Computed values

- Zn4OF6 (P63mc): r2SCAN meta-GGA energy above hull 94 meV/atom, cohesive energy 3.60 eV/atom, density 5.72 g/cm³
- MgBrCl (C2/m): r2SCAN+rVV10 energy above hull 4 meV/atom, cohesive energy 3.50 eV/atom, density 3.17 g/cm³
- NpScO3 (Pnma): r2SCAN+U energy above hull 0.0 meV/atom, density 8.41 g/cm³
- K3Sb4O13B (P-1): r2SCAN meta-GGA energy above hull 0.0 meV/atom, cohesive energy 4.51 eV/atom, density 4.54 g/cm³, formation energy with spin-orbit coupling -1.844 eV/atom
- VCaCs2Cl6 (Fm-3m): r2SCAN+U+rVV10 energy above hull 14 meV/atom, density 3.39 g/cm³
- PtPdNa2O4 (P2/m): r2SCAN meta-GGA energy above hull 32 meV/atom, cohesive energy 4.04 eV/atom, density 7.13 g/cm³, formation energy with spin-orbit coupling -1.138 eV/atom
- Tl5YTe4 (C2/m): r2SCAN+rVV10 energy above hull 46 meV/atom, cohesive energy 3.27 eV/atom, density 7.83 g/cm³, formation energy with spin-orbit coupling -0.609 eV/atom
- FeY2LiO6 (R-3): r2SCAN+U energy above hull 56 meV/atom, density 5.39 g/cm³
- Pb3AsO4Br3 (R3m): r2SCAN+rVV10 energy above hull 37 meV/atom, cohesive energy 3.86 eV/atom, density 5.83 g/cm³, formation energy with spin-orbit coupling -1.206 eV/atom
- argyrodite Cu8SiSe6 (Pmn21): r2SCAN meta-GGA energy above hull 74 meV/atom, cohesive energy 3.58 eV/atom, density 6.31 g/cm³; vs expt.: Cu8SiSe6 (cubic, F-43m): density 6.37 g/cm³ (X-ray density)
- TcCaF6 (P312): r2SCAN meta-GGA energy above hull 6 meV/atom, cohesive energy 4.85 eV/atom, density 3.55 g/cm³
- Np3FeK2O12 (P-1): r2SCAN+U energy above hull 83 meV/atom, density 5.45 g/cm³
- GaPdNiF6 (C2/c): r2SCAN+U energy above hull 139 meV/atom, density 4.83 g/cm³
- CrCaTlCl6 (P-31c): r2SCAN+U+rVV10 energy above hull 49 meV/atom, density 3.30 g/cm³, formation energy with spin-orbit coupling -1.754 eV/atom
- Rb2GeTeS2 (C2/m): r2SCAN+rVV10 energy above hull 10 meV/atom, cohesive energy 3.39 eV/atom, density 3.63 g/cm³, formation energy with spin-orbit coupling -0.995 eV/atom
- CdCu2B2O6 (P21/c): r2SCAN+U energy above hull 18 meV/atom, density 4.91 g/cm³